Calculations on Dy vacancy in Ba2DySbO6 (Fm-3m) with r2SCAN with HSE06 band edges (remark: further charges may be stable; 4f levels left out) yield a transition level above valence band (+1/-2) of 1.21 eV, a transition level below conduction band (+1/-2) of 4.43 eV, a transition level above valence band (-2/-3) of 1.27 eV and a transition level below conduction band (-2/-3) of 4.36 eV. Calculations on the magnesium vacancy (VMg) in tilasite (CaMgAsO4F) with r2SCAN with HSE06 band edges yield a transition level above valence band (-1/-2) of 2.42 eV and a transition level below conduction band (-1/-2) of 3.89 eV. With r2SCAN+rVV10 with HSE06 band edges, we obtain for boron substituting for silicon (BSi) in orthorhombic silicon disulfide (remark: further charges may be stable) a transition level above valence band (0/-1) of 1.27 eV and a transition level below conduction band (0/-1) of 2.57 eV. With HSE06, we obtain for nitrogen substituting for oxygen paired with the oxygen vacancy (NO–VO) in cuprite (cuprous oxide) (remark: at or just beyond a band edge in HSE06) a transition level above valence band (+1/0) of -0.05 eV and a transition level below conduction band (+1/0) of 2.09 eV.